VMnB₂ (P2₁/m, #11) by r2SCAN meta-GGA -> maximum magnetic moment on an individual atom 2.31 μ_B, magnetization 0.00 T, absolute spin polarisation at the Fermi level 0.0 %, ferromagnetic stabilization energy relative to the lowest competing magnetic order -18 meV per magnetic atom
Ti2NiBeP2 (Pmn21) by r2SCAN meta-GGA -> mass density 5.16 g cm⁻³, E_compound − E_competing phases 58 meV per atom, atomisation energy per atom 5.07 eV per atom, total density of states (TDOS) at E_F 0.19 per eV per atom